Computed values

When a neutral O-site vacancy in Mg3Nb6O11 (magnesium niobium oxide) (space group P-3m1) (Wyckoff position 2d (1/3, 2/3, 0.81), O-rich conditions) is calculated with r2SCAN meta-GGA, the unrelaxed formation energy E_f is 5.55 eV and the change in total magnetic moment is 0.0 μB. When p-type carriers in ZnTiO3 (zinc metatitanate) (space group R-3c) is calculated with r²SCAN+SOC, the absolute Seebeck coefficient S(T = 300 K) at doping level N = 1e+18 cm⁻³ is 672 μV/K, the absolute Seebeck coefficient S(T = 300 K) at doping level N = 1e+19 cm⁻³ is 475 μV/K, the absolute Seebeck coefficient S(T = 300 K) at doping level N = 1e+20 cm⁻³ is 282 μV/K and the absolute Seebeck coefficient S(T = 300 K) at doping level N = 1e+21 cm⁻³ is 132 μV/K. When the (010) facet of RhSnTe (rhodium tin telluride) (space group P21/c) (9.9 Å slab) is calculated with DFT (PBEsol), the work function is 4.7 eV. When the 121Sb Mössbauer spectrum of Pd3ZnSb (space group P21/m) is calculated with r2SCAN meta-GGA, the Sb isomer shift relative to InSb is 1.00 mm/s, the Mössbauer quadrupole coupling of antimony is -4.53 mm/s, the Sb-site Vzz is 10.3 ×10²¹ V/m² and the (Vxx − Vyy)/Vzz at the Sb site is 0.67. We ran r²SCAN+rVV10 on amorphous Al0.73Hf0.27O1.251N0.256 (remark: a learned potential made the glass) and found that its dielectric constant (electronic part) is 3.61 and its static dielectric constant is 12.7. We ran r2SCAN meta-GGA on IrGeAs (space group P21/c) and found that its total magnetic moment per atom is 0.0 μ_B/atom. As measured, La2NiMnO6 (double perovskite) has an ordered moment of 1.9 μB (ceramic, for Ni, neutron diffraction) and an ordered moment of 3 μB (ceramic, for Mn, neutron diffraction). When rhombohedral lanthanum nickel manganese oxide is calculated with r²SCAN+U, the Ni magnetic moment is 1.64 μB and the Mn magnetic moment is 2.73 μB. We ran r2SCAN meta-GGA on the (100) facet of CuNb13O33 (copper niobium oxide) (space group C2/m) (terminated by a half layer of O over Nb, O, a half layer of O, NbO, O, a half layer of O and NbO2, from the bulk band edges) and found that its CBM depth below vacuum is 3.9 eV. We ran r²SCAN+rVV10 on ordered KBa0.5Ca0.5Cl3 (space group P21/c) and found that its energy above hull (E_hull) is 53 meV per atom, its E_coh is 4.05 eV per atom and its mass density is 2.51 g/cm³. We ran r²SCAN with HSE06 band edges on a Sc interstitial in half-Heusler ScAuSn (space group F-43m) (under the most favorable growth conditions for the defect) (remark: further charges may be stable) and found that its midgap formation energy is 2.47 eV. We ran r²SCAN+rVV10 on HfNb2Te2 (space group I4/mmm) and found that its optical reflectivity R at 450 nm is 47 %, its optical reflectivity R at 550 nm is 45 %, its optical reflectivity R at 633 nm is 41 % and its optical reflectivity R at 650 nm is 41 %. When Na2SiO3 (disodium metasilicate) (space group Cmc21) (T = 600 K) is calculated with r2SCAN meta-GGA, the lattice thermal conductivity is 3.0 W m⁻¹ K⁻¹, the isotope-pure lattice thermal conductivity (LTC) is 3.0 W m⁻¹ K⁻¹, the lattice thermal conductivity including grain-boundary scattering (100 nm grains) is 2.6 W m⁻¹ K⁻¹, the thermal diffusivity due to phonons is 1.0 mm²/s, the CV per unit volume is 2.93 MJ/(m³ K) and the heat-capacity-weighted relative anharmonic linewidth (% of phonon frequency) is 6.0. When Tm(SeO3)Cl (space group Pnma) is calculated with r2SCAN meta-GGA (remark: 4f levels left out), the pressure coefficient of the band gap dE_g/dP is -52.4 meV/GPa, the calculated V(dE_g/dV) is 1.98 eV and the bulk modulus is 37.8 GPa. We ran r2SCAN meta-GGA on Ba3Zn2Si2 (space group C2/m) and found that its ωp is 2.04 eV, its rms Fermi velocity ⟨v_F²⟩^(1/2) is 2.82 ×10⁵ m/s, its product of electrical resistivity ρ and carrier mean free path λ is 37.4 ×10⁻¹⁶ Ω m², its lowest Drude plasma frequency is 1.52 eV, its maximum plasma frequency is 2.57 eV and its electrical resistivity times electron mean free path (ρ·λ) for transport along the best axis is 24.0 ×10⁻¹⁶ Ω m². When rhombohedral Bi2Se3(0001) covered by cubic RuAl(111) is calculated with r²SCAN+rVV10 with HSE06 band edges (remark: this method failed a lab check: a barrier's change between two metals on one substrate), the Schottky barrier height for holes is 0.63 eV. When Cs2LiRhF6 (cesium lithium rhodium fluoride) (space group P-3m1) (uniaxial [11-20] strain of +2%) is calculated with r2SCAN meta-GGA, the volume is 17 A^3/atom. We ran r2SCAN meta-GGA on Ba2As6O11 (space group P1) and found that its elastic constant C45 is 1.1 GPa, its elastic constant C46 is -1.3 GPa and its elastic constant C56 is -5.3 GPa. We ran r²SCAN+U on Na2MnGa2O6 (sodium manganese gallium oxide) (space group C2/m) and found that its number of 3d electrons per manganese atom in filled states is 4.8, its centre of gravity of the occupied Mn 3d states with respect to the top of the valence band is -3.41 eV, its number of 4s electrons per gallium atom in filled states is 0.5, its centre of gravity of the occupied Ga 4s states with respect to the top of the valence band is -5.14 eV, its number of 4p electrons per gallium atom in filled states is 0.7 and its centre of gravity of the occupied Ga 4p states with respect to the top of the valence band is -3.32 eV. When ordered Sr0.75Ca0.25H2 (space group I4/mmm) is calculated with r2SCAN meta-GGA, the electron band mass is 0.52 m0. We ran r²SCAN+U+rVV10 on FeCrO2F2 (space group Pmm2) and found that its energy above hull (E_hull) is 64 meV per atom and its mass density is 4.53 g/cm³. We ran PBE0, of the electrons alone, at long wavelengths on ordered CsRb1.5K0.5TaO4 (space group R3) and found that its index of refraction (n) is 1.568 and its Δn is 0.020. We ran r2SCAN meta-GGA on Ca5Ni17Ge8 (calcium nickel germanide) (space group Amm2) and found that its average Bader volume of Ca is 13.4 Å³, its average Bader volume of Ni is 13.9 Å³ and its average Bader volume of Ge is 17.6 Å³. We ran r2SCAN meta-GGA on kononovite (NaMg(SO4)F) and found that its elastic constant C44 is 28.2 GPa, its elastic constant C55 is 49.5 GPa, its elastic constant C66 is 37.0 GPa, its elastic constant C15 is 12.6 GPa, its elastic constant C25 is -0.6 GPa and its elastic constant C35 is -10.4 GPa. When Al2S3 (dialuminum trisulfide) (space group I41/amd) (T = 600 K) is calculated with r2SCAN meta-GGA, the lattice thermal conductivity is 3.2 W m⁻¹ K⁻¹, the isotope-pure lattice thermal conductivity (LTC) is 3.2 W m⁻¹ K⁻¹, the lattice thermal conductivity including grain-boundary scattering (100 nm grains) is 2.4 W m⁻¹ K⁻¹, the thermal diffusivity due to phonons is 1.5 mm²/s, the CV per unit volume is 2.13 MJ/(m³ K) and the heat-capacity-weighted relative anharmonic linewidth (% of phonon frequency) is 3.4.